We ran r2SCAN+rVV10 on La₈As₄Se₃ in C2/m and found that its avg. Bader charge (La) is 1.48 e, its avg. Bader charge (As) is -1.79 e and its avg. Bader charge (Se) is -1.48 e.

When rhenium(III) bromide (ReBr₃) in R3̄m is calculated with r2SCAN+rVV10, the Re phonon band center is 176 cm-1 and the Br phonon band center is 135 cm-1.

When Ba₃Ga₂As₄ in C2/c is calculated with r2SCAN+rVV10 shifted to the HSE06 gap, the calculated optical absorption onset relative to Eg is 0.35 eV, the direct absorption onset at α = 10 μm⁻¹ is 2.02 eV, the direct-transition absorption coefficient α(589 nm) is 16 per μm and the ideal solar cell efficiency for a 0.5 μm thick absorber with direct absorption only is 25.2 %.

When La₂Co₂Ga in Immm is calculated with DFT (r2SCAN), the average volume per atom is 20.9 Å³ per atom.

When vivianite-type Ni₃(PO₄)₂·8H₂O is calculated with hybrid DFT (HSE06), the maximum absolute local magnetic moment on Ni (atomic-sphere integration) is 1.74 μB.

We ran r2SCAN+rVV10 on C5H4CuN2O4 in P21/c and found that its energy above the convex hull is 166 meV atom⁻¹, its energy of cohesion is 5.10 eV per atom and its ρ is 2.30 g/cc.

We ran r2SCAN+rVV10 on Nb₂Mo₃O₁₄ in Cm (spin-paired calculation) and found that its formation energy is -2.37 eV per atom.

When Dy3WO6(BO3) in P63 is calculated with hybrid DFT (HSE06) (remark: 4f levels left out), the calculated direct band gap is 4.95 eV, the calculated band gap including spin-orbit coupling is 4.83 eV and the calculated smallest direct gap including spin–orbit coupling (SOC) is 4.87 eV.